a-Y0.8Ti0.2O1.6 in contact with 4H-SiC | r²SCAN with hybrid band edges (remark: a learned potential made the glass; this method failed a lab check: barrier for electrons) | conduction-band offset ΔE_c (barrier for electrons): 0.183 eV
F2Mg2O3Se (space group Pnma) | HSE06 hybrid DFT | high-frequency dielectric constant: 2.62 | index of refraction (n): 1.62 | Δn: 0.085 | reflectance in the transparent region below the gap: 0.056 | optical polarizability: 7.86 Å³ per formula unit
AuCsLiSb (space group R3m) | r²SCAN+rVV10 | R(450 nm): 40 % | R(550 nm): 36 % | R(633 nm): 34 % | R(650 nm): 33 %
Co3Ir3W2 (space group Pm) | r2SCAN meta-GGA | single-crystal elastic constant C46: -3.6 GPa
LiH2As3O9 (space group P21/c) | r2SCAN meta-GGA | calculated VBM–CBM gap: 3.94 eV
LiMg3Ga3 (space group Cmcm), (113) surface | r2SCAN meta-GGA | electron work function: 3.78 eV
Co2O14P4Si (space group C2/c) | r²SCAN+U | root-mean-square displacement of Co along one axis at 0 K: 0.043 Å | root-mean-square displacement of Si along one axis at 0 K: 0.040 Å | root-mean-square displacement of P along one axis at 0 K: 0.041 Å | root-mean-square displacement of O along one axis at 0 K: 0.059 Å
P21/m In6S7(101) on Fd-3m Si(110) | r²SCAN+rVV10 with HSE06 band edges | band offset VBM(In6S7) − VBM(Si): 0.147 eV | band offset CBM(In6S7) − CBM(Si): -0.264 eV
Ba3CuRh (space group P21/m) | r2SCAN meta-GGA | absorptive part ε_2 of the interband dielectric function averaged from 800 to 2500 nm: 23
AuF4O2 (space group P-1) | r²SCAN+rVV10 | effective DOS N_v (T = 300 K): 2.8e+20 cm⁻³ | splitting between the top valence band and the next same-spin band: 0.08 eV | absolute energy difference between the majority- and minority-spin VBMs: 0.10 eV
F14K5Ti3 (space group P4/mnc) | r²SCAN+U | E_above_hull: 0.0 meV atom⁻¹ | theoretical density: 2.89 g/cc
Nb4S4Ti (space group R-3m) | r2SCAN meta-GGA | enthalpy of formation: -1.06 eV atom⁻¹
SrZn2(AsO4)2 (space group P21/c), Sr vacancy, in the growth that favours it most | r²SCAN with HSE06 band edges (remark: further charges may be stable) | formation energy with the Fermi level at midgap: 2.82 eV
C20H20CuN10O8 (space group P-1) | r²SCAN+rVV10 | per-atom electron population of the occupied N(2p) states: 3.3 | centre of gravity of the occupied N 2p states with respect to the top of the valence band: -5.78 eV | per-atom electron population of the occupied H(1s) states: 0.6 | centre of gravity of the occupied H 1s states with respect to the top of the valence band: -6.92 eV
Ca3Mn3N5 (space group P-1) | r2SCAN meta-GGA | pressure derivative of the band gap: -19.3 meV/GPa | calculated V(dE_g/dV): 1.98 eV | calculated hydrostatic deformation potential of the lowest direct gap (dE/d ln V): 1.19 eV | volume dependence of the magnetic moment, ∂ln m/∂ln V: 0.81 | K: 102 GPa
Ga4PtRh (space group P4/mmm) | r2SCAN meta-GGA | density of states at the Fermi energy: 0.39 per eV per atom